Formula	Symmetry	Case	Functional	Remark	Result
Sr2ZnSbP	P21/m	O substituting for P	r2SCAN+rVV10 with HSE06 band edges	-	unpaired-electron count n_unp at a net charge of +1 0.00; unpaired-electron count n_unp at a net charge of 0 1; unpaired-electron count n_unp at a net charge of -1 0.00
GeNb2Se6	C2/m	-	r2SCAN+rVV10	-	formation energy -0.65 eV per atom
cubic LuMg(111) deposited on tetragonal GeO2(101)	-	-	r2SCAN+rVV10	-	smallest cross-interface atomic separation 1.96 Å
Cd2Mn3O8	C2/m	-	r2SCAN+U	the magnetic order is undecided	max. atomic moment 2.67 μ_B; volume magnetization μ0M 0.72 T; energy change from FM to the most stable non-FM ordering 0.0 meV per magnetic atom